| formula | symmetry | case | functional | remark | result |
|---|---|---|---|---|---|
| Sc5Mo2 | I4/mmm | - | r2SCAN | metallic, and in good metals electrons carry most of the heat | bulk modulus divided by modulus of rigidity 1.73; longitudinal wave velocity 5.56 km s⁻¹; transverse acoustic velocity 3.17 km s⁻¹; average sound speed v_avg 3.53 km s⁻¹; θ_Debye 375 K; κL,min 0.85 W m-1 K-1 |
| NiAl(110) in contact with Ti-ended CaTiO3(010) | - | - | r2SCAN+rVV10 | this method failed a lab check: a work of adhesion's change between two substrates | work of separation W_sep 1.22 J/m2; work of adhesion (limited to the metal's work of cohesion) 1.22 J/m2; contact angle 113 ° |
| Mo4ReS9Te | Cm, No. 8 | -0.8% biaxial strain in the (001) plane | rVV10 | - | mean atomic volume 19.3 A^3/atom |
| RbBaMoF6 (rubidium barium molybdenum fluoride) | P-31c, No. 163 | - | r2SCAN+U | - | F 2p electron count per atom (filled states) 5.7; centroid of the occupied F 2p PDOS (E_VBM = 0) -4.06 eV |
| intermetallic TaRu4Al3 | Pmmm, No. 47 | - | LDA | - | formation energy per atom -0.64 eV atom⁻¹ |
| Cs2AuI (cesium gold iodide) | Fm-3m, No. 225 | - | r2SCAN | - | theoretical energy gap 3.33 eV |
| Ti4GaC2O | P-6m2 | - | LDA | doubtful: it includes the strain energy of another functional's geometry | formation energy per atom -1.44 eV atom⁻¹ |
| intermetallic ZrTa2Nb | P4/mmm, No. 123 | - | r2SCAN | - | Zr-site Vzz -4.79 ×10²¹ V/m²; zirconium electric field gradient (EFG) asymmetry parameter 0.00; Zr NQCC (absolute value) 20.4 MHz; highest nuclear quadrupole resonance frequency of zirconium 6.12 MHz; Ta-site Vzz 3.69 ×10²¹ V/m²; tantalum electric field gradient (EFG) asymmetry parameter 0.00 |
| intermetallic Cr3Al | Fm-3m, No. 225 | - | r2SCAN | - | theoretical energy gap 0.14 eV |
| Cu2InGaO4 (copper indium gallium oxide) | P-3m1, No. 164 | Si atom occupying a Ga lattice site, in the growth that favours it most | r2SCAN with HSE06 band edges | - | formation energy with the Fermi level at midgap 2.14 eV |
| intermetallic Ta2W4Nb | R-3m, No. 166 | - | PBEsol | - | lowest optical-branch frequency at the BZ center (negative for an imaginary mode) 129.0 cm-1; ρab (phonon-limited, 300 K) 5.408 μΩ-cm; e-ph resistivity at 300 K (I ∥ c) 5.710 μΩ-cm; λ 0.229; electron mean free path (EMFP) at 300 K 16.82 nm |
| BaTiAs2 (barium titanium arsenide) | P63/mmc, No. 194 | on the lattice of BaHfAs2 | r2SCAN | - | mean density of states in a window of roughly ±0.2 eV centred on EF 0.252 states/eV per atom |
| Sr3YCr2O8 (strontium yttrium chromium oxide) | P1, No. 1 | - | r2SCAN+U and HSE06 | signs depend on the cell's orientation | piezo coefficient d11 -2.9 pC/N; piezo coefficient d12 0.4 pC/N; piezo coefficient d13 0.1 pC/N; piezo coefficient d14 0.2 pC/N; piezo coefficient d15 3.8 pC/N; piezo coefficient d16 -0.3 pC/N |
| C20H13NO2 | P21, No. 4 | - | HSE06 | - | theoretical smallest direct gap 2.88 eV; theoretical Eg^SOC 2.76 eV |
| SnSiO4 | Cmmm, No. 65 | Ge atom occupying a Si lattice site, 1 in 4 | PBEsol | - | substitutional energy 2.67 eV |
| SrAu6Ge (strontium gold germanide) | R-3m, No. 166 | - | r2SCAN | - | shear modulus μ 10.3 GPa; elastic modulus 29.9 GPa; Poisson's ratio (μ) 0.45; calculated density 12.6 g/cm³; bulk modulus B 90.5 GPa; elastic anisotropy (universal index) 36 |
| SnBr2I2 | C2/c, No. 15 | at 1.5 GPa | HSE06+D3(BJ) | - | lowest optical-branch frequency at the BZ center (negative for an imaginary mode) 26.90 cm-1 |
| intermetallic Mg4In4Ga | I4/mmm, No. 139 | - | r2SCAN | - | partial DOS of In 5s states at EF per eV and In atom 0.11; partial DOS of In 5p states at EF per eV and In atom 0.30; partial DOS of Ga 4s states at EF per eV and Ga atom 0.097; partial DOS of Ga 4p states at EF per eV and Ga atom 0.31 |
| Sr2BiInO6 (strontium bismuth indium oxide) | P21/c, No. 14 | hole-type charge carriers | r2SCAN + spin-orbit coupling | - | (PF/τ)_max (300 K) 18 ×10¹⁰ W/(m K² s); (PF/τ)_max (600 K) 30 ×10¹⁰ W/(m K² s); (PF/τ)_max (900 K) 30 ×10¹⁰ W/(m K² s) |
| intermetallic CaLa2Cu2 | P4/mbm, No. 127 | - | r2SCAN | - | mean atomic volume 27.2 A^3/atom |
| AgIn5S8 (silver indium sulfide) | P-42m, No. 111 | - | r2SCAN+rVV10 | - | hole effective mass in the ab plane 0.99 m_e |
| K3NaTe2O8 | P-3m1, No. 164 | - | r2SCAN | - | electron effective mass in the ab plane 0.59 m_e; electron effective mass me* along the c direction 0.60 m_e |
| intermetallic Fr3Au4 | Cmcm, No. 63 | - | r2SCAN | - | average Fr Bader charge 0.73 e; average Au Bader charge -0.55 e |
| ScNi4B (scandium nickel boride) | P6/mmm, No. 191 | - | r2SCAN | - | intraband plasma frequency 3.79 eV; r.m.s. Fermi speed 3.91 ×10⁵ m/s; ρ·λ 14.2 ×10⁻¹⁶ Ω m²; minimum unscreened plasma frequency 2.87 eV; ħω_p (max) 5.15 eV; ρ × λ (best axis) 8.20 ×10⁻¹⁶ Ω m² |